DFT results

Au1 Ga1 Nb1 Ti1 (Pmmm, #47) was studied in r2SCAN, where its volume-normalized absorption cross section of a small nanosphere in water (400–700 nm) equals 16 μm²/μm³ and its volume-normalized absorption cross section of a small nanosphere in water (700–1350 nm) equals 5.5 μm²/μm³.
Ca1 N3 Ti2 (Immm, #71) was studied in r2SCAN, where its volume-normalized absorption cross section of a small nanosphere in water (400–700 nm) equals 11 μm²/μm³ and its volume-normalized absorption cross section of a small nanosphere in water (700–1350 nm) equals 10 μm²/μm³.
Au1 Pt1 Se2 Y4 (P2/m, #10) was studied in r2SCAN+rVV10, where its volume-normalized absorption cross section of a small nanosphere in water (400–700 nm) equals 22 μm²/μm³ and its volume-normalized absorption cross section of a small nanosphere in water (700–1350 nm) equals 12 μm²/μm³.
Within r2SCAN, Ba1 Ga6 La2 (P6/mmm, #191) is found to have a volume-normalized absorption cross section of a small nanosphere in water (400–700 nm) of 14 μm²/μm³ and a volume-normalized absorption cross section of a small nanosphere in water (700–1350 nm) of 6.5 μm²/μm³.
Within r2SCAN, Mo1 Rh5 Zn4 (P4/mmm, #123) is found to have a volume-normalized absorption cross section of a small nanosphere in water (400–700 nm) of 15 μm²/μm³ and a volume-normalized absorption cross section of a small nanosphere in water (700–1350 nm) of 5.2 μm²/μm³.
Nb1 Se4 Ta1 (P6̄m2, #187) was studied in r2SCAN+rVV10, where its volume-normalized absorption cross section of a small nanosphere in water (400–700 nm) equals 6.3 μm²/μm³ and its volume-normalized absorption cross section of a small nanosphere in water (700–1350 nm) equals 2.8 μm²/μm³.
Within r2SCAN, Ho1 Pt1 Sn1 (P6̄2m, #189) is found to have a volume-normalized absorption cross section of a small nanosphere in water (400–700 nm) of 13 μm²/μm³ and a volume-normalized absorption cross section of a small nanosphere in water (700–1350 nm) of 3.0 μm²/μm³.
Ba7 Bi3 O2 (I4/mmm, #139) was studied in r2SCAN+rVV10, where its volume-normalized absorption cross section of a small nanosphere in water (400–700 nm) equals 10 μm²/μm³ and its volume-normalized absorption cross section of a small nanosphere in water (700–1350 nm) equals 4.6 μm²/μm³.
Fe5 Rh1 (Cmmm, #65) was studied in r2SCAN, where its volume-normalized absorption cross section of a small nanosphere in water (400–700 nm) equals 14 μm²/μm³ and its volume-normalized absorption cross section of a small nanosphere in water (700–1350 nm) equals 4.9 μm²/μm³.
Within r2SCAN, In1 Nd1 Pt1 (P6̄2m, #189) is found to have a volume-normalized absorption cross section of a small nanosphere in water (400–700 nm) of 15 μm²/μm³ and a volume-normalized absorption cross section of a small nanosphere in water (700–1350 nm) of 6.5 μm²/μm³.
Within r2SCAN, La1 Rh2 Y1 (P4/mmm, #123) is found to have a volume-normalized absorption cross section of a small nanosphere in water (400–700 nm) of 17 μm²/μm³ and a volume-normalized absorption cross section of a small nanosphere in water (700–1350 nm) of 6.3 μm²/μm³.
Ag1 Al1 Cu2 Sc4 (R3̄m, #166) was studied in r2SCAN, where its volume-normalized absorption cross section of a small nanosphere in water (400–700 nm) equals 21 μm²/μm³ and its volume-normalized absorption cross section of a small nanosphere in water (700–1350 nm) equals 9.5 μm²/μm³.
Within r2SCAN, Pd3 Zn7 (C2/m, #12) is found to have a volume-normalized absorption cross section of a small nanosphere in water (400–700 nm) of 27 μm²/μm³ and a volume-normalized absorption cross section of a small nanosphere in water (700–1350 nm) of 1.9 μm²/μm³.
Within r2SCAN, MgAu4 (Imma) is found to have a volume-normalized absorption cross section of a small nanosphere in water (400–700 nm) of 24 μm²/μm³ and a volume-normalized absorption cross section of a small nanosphere in water (700–1350 nm) of 1.9 μm²/μm³.
zirconium diphosphide (ZrP₂) (I4/mcm, #140) was studied in r2SCAN, where its volume-normalized absorption cross section of a small nanosphere in water (400–700 nm) equals 7.3 μm²/μm³ and its volume-normalized absorption cross section of a small nanosphere in water (700–1350 nm) equals 3.4 μm²/μm³.
Al1 Pd5 Sc2 (Pbam, #55) was studied in r2SCAN, where its volume-normalized absorption cross section of a small nanosphere in water (400–700 nm) equals 12 μm²/μm³ and its volume-normalized absorption cross section of a small nanosphere in water (700–1350 nm) equals 4.7 μm²/μm³.
Au1 Rh6 Ti5 (Immm, #71) was studied in r2SCAN, where its volume-normalized absorption cross section of a small nanosphere in water (400–700 nm) equals 8.1 μm²/μm³ and its volume-normalized absorption cross section of a small nanosphere in water (700–1350 nm) equals 3.9 μm²/μm³.
Within r2SCAN, Ba4CuSb3O12 (Im-3m) is found to have a volume-normalized absorption cross section of a small nanosphere in water (400–700 nm) of 5.4 μm²/μm³ and a volume-normalized absorption cross section of a small nanosphere in water (700–1350 nm) of 5.2 μm²/μm³.
iridium (Ir) (P6₃/mmc, #194) was studied in r2SCAN, where its volume-normalized absorption cross section of a small nanosphere in water (400–700 nm) equals 7.0 μm²/μm³ and its volume-normalized absorption cross section of a small nanosphere in water (700–1350 nm) equals 2.1 μm²/μm³.
ZrCuGa (Imm2) was studied in r2SCAN, where its volume-normalized absorption cross section of a small nanosphere in water (400–700 nm) equals 16 μm²/μm³ and its volume-normalized absorption cross section of a small nanosphere in water (700–1350 nm) equals 6.7 μm²/μm³.
Cu1 Er1 Si1 (P6₃/mmc, #194) was studied in r2SCAN, where its volume-normalized absorption cross section of a small nanosphere in water (400–700 nm) equals 23 μm²/μm³ and its volume-normalized absorption cross section of a small nanosphere in water (700–1350 nm) equals 4.2 μm²/μm³.
Within r2SCAN, Ag3 Cu2 Pd4 (C2/m, #12) is found to have a volume-normalized absorption cross section of a small nanosphere in water (400–700 nm) of 21 μm²/μm³ and a volume-normalized absorption cross section of a small nanosphere in water (700–1350 nm) of 5.0 μm²/μm³.
Within r2SCAN, Mn1 Nb1 Ru1 Si1 (F4̄3m, #216) is found to have a volume-normalized absorption cross section of a small nanosphere in water (400–700 nm) of 5.0 μm²/μm³ and a volume-normalized absorption cross section of a small nanosphere in water (700–1350 nm) of 0.56 μm²/μm³.
Within r2SCAN, Ag5 La2 Zn5 (Pmmm, #47) is found to have a volume-normalized absorption cross section of a small nanosphere in water (400–700 nm) of 26 μm²/μm³ and a volume-normalized absorption cross section of a small nanosphere in water (700–1350 nm) of 3.9 μm²/μm³.